Calculated properties

(11-20) CoAlO3 surface in R3c, non-spin-polarized by DFT (r2SCAN) → surface energy 2.44 J m⁻²
(310) Ti4Fe3Cu surface in Im-3m by DFT (r2SCAN) → surface energy 2.33 J m⁻²
brownmillerite Sr2In2O5 in Ima2, (010) surface, ending in half a plane of O over O by DFT (r2SCAN) → surface energy 1.12 J m⁻²
Pt8GeB3 in P-3m1, (10-10) surface by DFT (r2SCAN) (remark: perhaps lowered by a distortion) → surface energy 1.18 J m⁻²